First-principles data

YNi2Al (Pmma) was studied in r2SCAN meta-GGA, where its plasma frequency equals 4.03 eV, its rms Fermi velocity equals 4.46 ×10⁵ m/s, its resistivity times mean free path equals 14.3 ×10⁻¹⁶ Ω m², its lowest plasma frequency equals 3.60 eV, its highest plasma frequency equals 4.65 eV and its resistivity times mean free path along best axis equals 10.7 ×10⁻¹⁶ Ω m².